Calculated properties

VCuAl [I4mm] by DFT (LDA) -> DOS within ~0.2 eV of EF 0.525 states/eV per atom, average Fermi velocity 3.385 10⁵ m/s
BaAgScSe2S [Cmcm] by HSE06 + spin-orbit coupling -> Seebeck coefficient along a at zero doping and T = 900 K -217 uV/K, thermoelectric power of the undoped crystal parallel to the c axis at 900 K 360 uV/K